{"compound": "Ca3Ni2Ga4", "space_group": "C2/m", "method": "r²SCAN", "main component Vzz of the EFG tensor at Ni [×10²¹ V/m²]": -2.26, "asymmetry parameter η of the Ni EFG tensor": 0.65, "unsigned quadrupole coupling constant (QCC) of Ni [MHz]": 8.84, "highest pure quadrupole resonance frequency of nickel [MHz]": 4.72}
{"compound": "Ba2UO2(PO4)2", "space_group": "P-1", "system": "at 300 K", "method": "r²SCAN", "κL along a [W/m·K]": 1.2, "lattice thermal conductivity along [010] [W/m·K]": 1.1, "lattice thermal conductivity κl in the c direction [W/m·K]": 1.1}
{"compound": "Al8CeMn4", "space_group": "I4/mmm, #139", "method": "r²SCAN", "average Ce Bader charge [e]": 1.25, "average Mn Bader charge [e]": -0.98, "average Al Bader charge [e]": 0.33}
{"compound": "CuNbSn", "space_group": "Pnma, #62", "method": "r²SCAN", "bare plasma frequency ωpl [eV]": 1.88, "rms electron group velocity at EF [×10⁵ m/s]": 4.77, "figure of merit ρ0λ [×10⁻¹⁶ Ω m²]": 69.4, "lowest Drude plasma frequency [eV]": 1.77, "maximum plasma frequency [eV]": 2.04, "ρ0λ along the best axis [×10⁻¹⁶ Ω m²]": 61.6}
{"compound": "Nb3IrPt2", "space_group": "P4/mmm", "method": "r²SCAN", "DOS at EF with SOC [per eV per atom]": 0.61, "atomisation energy per atom including spin-orbit effects [eV atom⁻¹]": 6.63}
{"compound": "SiZr2", "space_group": "I4/mcm, #140", "method": "LDA", "average DOS within approximately ±0.2 eV of the Fermi level [states/eV per atom]": 0.547}
{"compound": "CHf6N2", "space_group": "C2/m, #12", "method": "r²SCAN", "calculated band-gap energy [eV]": 0.00}
{"compound": "Al3Mg2Ni", "space_group": "P63/mmc, #194", "method": "r²SCAN", "interband ε2 at 3 eV": 18, "interband ε2 at 5 eV": 4.5}
{"compound": "Dy3TaO7", "space_group": "C2221", "method": "r²SCAN", "remark": "signs depend on the cell's orientation", "r41 Pockels coefficient [pm/V]": 0.70, "r63 Pockels coefficient [pm/V]": -0.47, "r52 Pockels coefficient [pm/V]": 0.07}
{"compound": "Au2BiGa", "space_group": "R-3m, #166", "method": "r²SCAN", "unscreened Drude plasma energy [eV]": 7.96, "smallest principal value of unscreened ħω_p [eV]": 7.74, "energy of the lowest plasmon mode [eV]": 10.42, "localized surface plasmon resonance quality factor −ε1/ε2 at 633 nm": 1.2, "fraction of incident sunlight absorbed by an opaque specimen [%]": 21, "visible light transmittance of a 10 nm film [%]": 19}
{"compound": "Cd3Hg2MgTe6", "space_group": "P3m1, #156", "method": "r²SCAN", "lowest optical phonon frequency at Γ (imaginary shown as negative) [1/cm]": 16.39}
{"compound": "Bi2InPd7Sb2", "space_group": "C2/m, #12", "method": "r²SCAN", "interband ε2 at 0.5 eV": 78, "interband ε2 at 0.75 eV": 51, "interband ε2 at 1 eV": 56, "interband ε2 at 1.25 eV": 50, "interband ε2 at 1.5 eV": 37, "interband ε2 at 2 eV": 20}
{"compound": "NbPdRh2", "space_group": "P4/mmm, #123", "method": "r²SCAN", "bare plasma frequency ωpl [eV]": 4.64, "rms electron group velocity at EF [×10⁵ m/s]": 3.76, "figure of merit ρ0λ [×10⁻¹⁶ Ω m²]": 9.84, "lowest Drude plasma frequency [eV]": 4.56, "maximum plasma frequency [eV]": 4.68, "ρ0λ along the best axis [×10⁻¹⁶ Ω m²]": 9.49}
{"compound": "Cs3SbO3", "space_group": "P213", "method": "r²SCAN", "remark": "signs depend on the cell's orientation", "d14 (SHG) [pm/V]": -0.21}
{"compound": "4H-CSi", "space_group": "P63mc, #186", "system": "P-Ti pair (PC–TiSi)", "method": "HSE", "remark": "at or just beyond a band edge in HSE06", "(0/-) level relative to the valence band maximum [eV]": 3.14, "(0/-) level's depth below the conduction band minimum [eV]": 0.00}
{"compound": "B4Y", "space_group": "P4/mbm, #127", "system": "hole carriers", "method": "r²SCAN + SOC", "remark": "The undoped crystal's own electrons and holes change the coefficient by 10 μV/K or more up to 10²¹ per cm³ at 300 K, up to 10²¹ at 600 K and up to 10²¹ at 900 K, and the second set's often at heavier doping and lower temperature too. Those values hang on the overlap, and on giving electrons and holes the same relaxation time. r2SCAN can close a real gap. HSE06 gives these bands no gap", "peak thermoelectric power factor per relaxation time at 300 K [×10¹⁰ W/(m K² s)]": 0.11, "peak thermoelectric power factor per relaxation time at 600 K [×10¹⁰ W/(m K² s)]": 1.2, "peak thermoelectric power factor per relaxation time at 900 K [×10¹⁰ W/(m K² s)]": 2.9}
{"compound": "CrMn2Ni", "space_group": "P4/mmm, #123", "method": "r²SCAN", "optical dielectric constant (real part, 633 nm)": 4.9, "optical dielectric constant (imaginary part, 633 nm)": 16}
{"compound": "CuTi3Zn2", "space_group": "P4/mmm, #123", "method": "GGA-PBEsol", "lowest optical phonon frequency at Γ (imaginary shown as negative) [1/cm]": 107.2}
{"compound": "La4NiAg3", "space_group": "P4/mmm", "method": "r²SCAN", "unscreened Drude plasma energy [eV]": 4.46, "smallest principal value of unscreened ħω_p [eV]": 4.20, "energy of the lowest plasmon mode [eV]": 10.88, "localized surface plasmon resonance quality factor −ε1/ε2 at 633 nm": 0.15, "fraction of incident sunlight absorbed by an opaque specimen [%]": 42, "visible light transmittance of a 10 nm film [%]": 31}
{"compound": "glassy Al27.9Sc10.2Si6.2O27.8N27.8", "method": "r²SCAN+rVV10", "remark": "a learned potential made the glass", "specific heat capacity in the harmonic approximation at 500 K [kJ/(kg K)]": 0.934, "specific heat capacity in the harmonic approximation at 600 K [kJ/(kg K)]": 0.984}
{"compound": "Al2C3N6", "space_group": "R-3c, #167", "system": "Al vacancy (VAl), in equilibrium with the phases into which the crystal would decompose", "method": "r²SCAN with HSE06 band edges", "ΔHf (EF = E_VBM + Eg/2) [eV]": 4.53}
{"compound": "B6C", "space_group": "R-3m, #166", "method": "SCAN", "remark": "doubtful: it includes the strain energy of another functional's geometry", "ΔEf [eV atom⁻¹]": -0.06}
{"compound": "Gd4Ni2Zn3", "space_group": "P2/m, #10", "method": "r²SCAN", "volume [A^3/atom]": 20.9}
{"compound": "HfO2", "space_group": "C2/m, #12", "method": "r²SCAN", "single-crystal elastic constant C44 [GPa]": 39.2, "single-crystal elastic constant C55 [GPa]": 34.1, "single-crystal elastic constant C66 [GPa]": 36.2, "single-crystal elastic constant C15 [GPa]": -0.9, "single-crystal elastic constant C25 [GPa]": -8.7, "single-crystal elastic constant C35 [GPa]": -4.7}
{"compound": "2H-S2W", "system": "S vacancy (VS)", "method": "DD-RSH-CAM", "PL band width W(300 K) for hole capture by the -1 state [eV]": 0.17}
{"compound": "Ga3AlO6", "space_group": "R-3", "system": "Mg on Ga's site, site 6c at 0 0 0.18, in the growth that favours it most", "method": "r²SCAN with HSE06 band edges", "E_form at the VBM (q = +3) [eV]": 2.12, "E_form at the VBM (q = +1) [eV]": 1.75, "E_form at the VBM (q = 0) [eV]": 1.92, "E_form at the VBM (q = -1) [eV]": 3.22}
{"compound": "GaPd4Si", "space_group": "Pnma, #62", "method": "r²SCAN", "ΔEf [eV atom⁻¹]": -0.67}
{"compound": "(0 1 0) Ge2Ni2Pd4Si surface", "space_group": "Amm2, #38", "system": "10.9 Å film", "method": "N12", "average DOS within approximately ±0.2 eV of the Fermi level [states/eV per atom]": 0.395}
{"compound": "Al4Ir5Mo", "space_group": "P4/mmm, #123", "method": "r²SCAN", "average DOS within approximately ±0.2 eV of the Fermi level [states/eV per atom]": 0.296}
{"compound": "Fe2Te2Y5", "space_group": "Cmcm, #63", "method": "r²SCAN+rVV10", "main component Vzz of the EFG tensor at Te [×10²¹ V/m²]": 4.57, "asymmetry parameter η of the Te EFG tensor": 0.15}
{"compound": "CoMoP", "space_group": "P-62m, #189", "method": "r²SCAN", "ρλ figure of merit along the worst transport axis [×10⁻¹⁶ Ω m²]": 26.4, "spin polarization of the current [%]": 1}
{"compound": "ClCrO3Rb", "space_group": "P21/c, #14", "method": "r²SCAN + SOC", "hole-band spin splitting [meV]": 0.00, "coefficient α of the SOC-induced valence-band spin splitting [eV Å]": 0.00, "conduction-band spin splitting [meV]": 0.00, "conduction-band spin-splitting constant α [eV Å]": 0.00}